{"formula": "AuRbTe", "sg": "Pmma", "xc": "PBE", "density [g/cm^3]": 5.85, "E_compound − E_competing phases [meV/atom]": -100, "atomization energy per atom [eV atom⁻¹]": 2.77}
{"formula": "Na3Li5Si2O8", "sg": "C2/c", "xc": "r2SCAN", "density [g/cm^3]": 2.50, "E_compound − E_competing phases [meV/atom]": 18, "atomization energy per atom [eV atom⁻¹]": 4.85}
{"formula": "GaInMg5", "sg": "P4/mmm", "xc": "r2SCAN", "density [g/cm^3]": 3.30, "atomization energy per atom [eV atom⁻¹]": 2.10, "density of states at the Fermi level [per eV per atom]": 0.303}
{"formula": "Nb2TaW", "sg": "Fm-3m", "xc": "PBEsol", "density [g/cm^3]": 13.48, "nearest-neighbor distance averaged over all atoms [Å]": 2.803, "lattice constant a [Å]": 6.474, "mean distance d_avg of the 8 nearest atoms from the Nb site [Å]": 2.803}
{"formula": "AcFe2O6Tb", "sg": "Pmc2_1", "xc": "r2SCAN+U", "density [g/cm^3]": 8.13, "E_compound − E_competing phases [meV/atom]": 33}
{"formula": "β-TeI", "sg": "C2/m", "xc": "r2SCAN+D4", "density [g/cm^3]": 5.32, "E_compound − E_competing phases [meV/atom]": -1, "experimental value": "density = 5.57 g/cm³ (β, single crystal, observed density, direct density measurement)"}
{"formula": "Al2IrLaSi", "sg": "I4mm", "xc": "r2SCAN", "density [g/cm^3]": 7.08, "E_compound − E_competing phases [meV/atom]": 8, "atomization energy per atom [eV atom⁻¹]": 5.49, "density of states at the Fermi level [per eV per atom]": 0.44}
{"formula": "TiVF6", "sg": "P-1", "xc": "r2SCAN+U", "density [g/cm^3]": 3.26}
{"formula": "sodium lutetium tetrafluoride (NaLuF4)", "sg": "P4/mmm", "xc": "r2SCAN", "density [g/cm^3]": 6.03, "E_compound − E_competing phases [meV/atom]": 19, "atomization energy per atom [eV atom⁻¹]": 5.42}
{"formula": "AlInS4Si", "sg": "I222", "xc": "r2SCAN", "density [g/cm^3]": 2.74, "atomization energy per atom [eV atom⁻¹]": 4.10}
{"formula": "F12Na4NiPd3", "sg": "R3", "xc": "r2SCAN+U", "density [g/cm^3]": 4.41, "E_compound − E_competing phases [meV/atom]": 18}
{"formula": "AgKS4Y2", "sg": "R-3m", "xc": "r2SCAN", "density [g/cm^3]": 3.98, "E_compound − E_competing phases [meV/atom]": 17, "atomization energy per atom [eV atom⁻¹]": 4.83}
{"formula": "NiAs-type rhodium monotelluride", "xc": "PBE", "density [g/cm^3]": 9.41, "E_compound − E_competing phases [meV/atom]": 27, "atomization energy per atom [eV atom⁻¹]": 4.37, "density of states at the Fermi level [per eV per atom]": 0.62}
{"formula": "rutile VO2", "sg": "P42/mnm", "xc": "r2SCAN", "density [g/cm^3]": 4.72, "atomization energy per atom [eV atom⁻¹]": 6.08, "density of states at the Fermi level [per eV per atom]": 0.43, "experimental value": "density = 4.65 g/cm³ (C4 (rutile type)); VO2 (monoclinic, P21/c): cohesive energy = 5.9241 eV per atom (0 K)"}
{"formula": "B5Mn4Mo", "sg": "P-1", "xc": "r2SCAN", "density [g/cm^3]": 6.86, "atomization energy per atom [eV atom⁻¹]": 5.38, "density of states at the Fermi level [per eV per atom]": 0.33}
{"formula": "GaITe", "sg": "Pnnm", "xc": "r2SCAN+D4", "density [g/cm^3]": 5.06, "E_compound − E_competing phases [meV/atom]": -29, "experimental value": "GaITe (phase not stated): density = 4.75 g/cm³"}
{"formula": "S3SnTl2", "sg": "Pnma", "xc": "r2SCAN", "density [g/cm^3]": 6.01, "E_compound − E_competing phases [meV/atom]": 31, "atomization energy per atom [eV atom⁻¹]": 3.20, "experimental value": "S3SnTl2 (monoclinic, C2/m): density = 6.3 g/cm³ (calculated from lattice parameters, X-ray density)"}
{"formula": "C-type chromium(III) metaphosphate", "xc": "r2SCAN+U", "density [g/cm^3]": 3.09, "E_compound − E_competing phases [meV/atom]": -45}
{"formula": "pilsenite (Bi4Te3)", "xc": "rev-vdW-DF2", "density [g/cm^3]": 8.34, "density of states at the Fermi level [per eV per atom]": 0.05, "experimental value": "density = 8.45 g/cm³ (pilsenite)"}
{"formula": "gamma-germanium(II) selenide", "xc": "r2SCAN+rVV10", "density [g/cm^3]": 5.31, "E_compound − E_competing phases [meV/atom]": -17, "atomization energy per atom [eV atom⁻¹]": 3.62, "experimental value": "GeSe (Pnma): cohesive energy = 642 kJ/mol (heats of formation); GeSe (orthorhombic, Pnma): density = 5.6 g/cm³ (298 K)"}
{"formula": "Ti3O2F", "sg": "P4/mmm", "xc": "r2SCAN", "density [g/cm^3]": 4.60, "density of states at the Fermi level [per eV per atom]": 0.318}
{"formula": "demicheleite-(Br) (bismuth thiobromide)", "sg": "Pnma", "xc": "r2SCAN+rVV10", "density [g/cm^3]": 6.50, "atomization energy per atom [eV atom⁻¹]": 3.02, "experimental value": "density = 6.83 g/cm³ (298 K, X-ray)"}
{"formula": "1T-Sc2CCl2", "sg": "P-3m1", "xc": "rev-vdW-DF2", "density [g/cm^3]": 3.19, "E_compound − E_competing phases [meV/atom]": -83}
{"formula": "GdP4Sn5", "sg": "R-3m", "xc": "r2SCAN", "density [g/cm^3]": 5.96, "atomization energy per atom [eV atom⁻¹]": 3.65, "density of states at the Fermi level [per eV per atom]": 0.32}